DFT results

According to PBE0, NaYbP2S6 [P-1] has a magnetic moment of 1.0 μB/formula unit.